Calculated properties

compound & space group & functional & remark & total magnetic moment per formula unit [μB] \\
\hline
intermetallic NbMnNi₂ & #139 & PBEsol & another spin order may be lower & 2.20 \\
ErInCu4 & F-43m & LDA+U & another spin order may be lower & 2.99 \\
rubidium silver strontium fluoride Rb₃Ag₂SrF₉ & #12 & r2SCAN & - & 0.00 \\
Ru(N2)2(CN)2 & Fmm2 & r2SCAN & - & 0.00 \\
Al₂Au₂Se₃Te & #5 & r2SCAN+rVV10 & - & 0.00 \\
intermetallic LaNi₄Co & #65 & BLYP & - & 2.55 \\
CoTe2 & Pa-3 & r2SCAN & - & 0.97 \\
calcium ruthenium gallium germanide Ca₃Ru₆Ga₂Ge₄ & #139 & r2SCAN & - & 0.00 \\
Sc2Ir5GeB2 & P4/mbm & r2SCAN & - & 0.00 \\
FeNi3B2 & Fmm2 & PBE & - & 2.08 \\
KCo2CrCl8 & R-3 & r2SCAN+U+rVV10 & - & 3.0 \\
calcium indium nitride CaIn₂N₂ & #166 & r2SCAN & - & 0.00 \\
intermetallic Fe₅PtPdNi & #71 & PBEsol & another spin order may be lower & 14.59 \\
Sc2OsAu & Fm-3m & r2SCAN & - & 0.00 \\
Al₂AsSe₆Y & #1 & r2SCAN+rVV10 & - & 0.00 \\
intermetallic DyHg & #221 & r2SCAN & other calculations of this phase find no net moment & 4.73 \\